Simulation summary

| Compound | Symmetry | System | Method | Result |
|---|---|---|---|---|
| alpha-quartz SiO2 | P3221 | As on Si's site next to Mg on Si's site | r2SCAN | association energy (positive means attraction) for (As_Si-Mg_Si)[0] formed from As_Si[+] + Mg_Si[-] 1.71 eV; association energy (positive means attraction) for (As_Si-Mg_Si)[-] formed from As_Si[+] + Mg_Si[2-] 2.65 eV |
| CoTeSe | P3m1 | - | r²SCAN+rVV10 | L* value 78; CIELAB a* (+ red, − green) -2; b* (CIELAB color) 2; chroma in the CIE L*a*b* colour space 3 |
| ZnSiP | C2/m | - | r2SCAN | elastic constant C44 12.9 GPa; elastic constant C55 33.8 GPa; elastic constant C66 58.4 GPa; elastic constant C15 5.6 GPa; elastic constant C25 -6.0 GPa; elastic constant C35 0.3 GPa |
| Ta2WGa2 | P4/mbm | - | r2SCAN | electric field gradient (EFG) V_zz at tantalum nuclei -5.91 ×10²¹ V/m²; electric field gradient asymmetry η at the tantalum nucleus 0.15; absolute value of the nuclear quadrupole coupling constant of tantalum 453 MHz; max. NQR freq. (Ta) 96.8 MHz; electric field gradient (EFG) V_zz at tungsten nuclei 9.48 ×10²¹ V/m²; electric field gradient asymmetry η at the tungsten nucleus 0.00 |